Crystal & Symmetry & Theory & Result \\
\hline
Al$_{2}$W$_{3}$Hf$_{3}$C$_{4}$ & P3m1 & optB86b-vdW & unit cell volume (12 atoms) 160.9 Å³ \\
PdPtNa$_{4}$ & R$\bar{3}$m & GGA-PBEsol & conventional cell volume (hexagonal axes, 18 atoms) 462.9 Å³ \\
Pd3Au & I4/mmm & SevenNet-0 (machine-learned potential) & unit cell volume (8 atoms) 128.6 Å³ \\
Al$_{5}$Ni & P2/m & GGA-PBEsol & conventional cell volume (6 atoms) 87.87 Å³ \\